{"compound": "Sr₁₂Fe₈O₂₇", "space_group": "P-1, #2", "method": "r²SCAN+U", "remark": "the magnetic order is undecided", "magnetic moment [μB per formula unit]": 34.00}
{"compound": "ZnMn2WN4", "space_group": "Pmn21", "method": "DFT-r2SCAN", "net moment per formula unit [μB]": 0.00}
{"compound": "wolframite-type ScNbO₄", "space_group": "P2/c, #13", "method": "DFT-HSE06", "net magnetic moment [μB per formula unit]": 0.00}
{"compound": "Fe₂Ni", "space_group": "Pnma, #62", "method": "DFT-r2SCAN", "total spin moment [μB/formula unit]": 6.32}
{"compound": "GdMoRe₃Si₂", "space_group": "Pnnm, #58", "method": "PBE+U", "remark": "another spin order may be lower", "net moment [μB per formula unit]": 7.05}
{"compound": "TaNbMn2Cr2", "space_group": "Imm2", "method": "v2-sregTM", "remark": "another spin order may be lower", "magnetic moment per formula unit [μB]": 2.31}
{"compound": "Ti4Zn2O", "space_group": "C2/m", "method": "DFT-r2SCAN", "total magnetic moment [μB/formula unit]": 0.00}
{"compound": "KLi₂LaAs₂", "space_group": "P-3m1, #164", "method": "DFT-r2SCAN", "magnetic moment [μB/formula unit]": 0.00}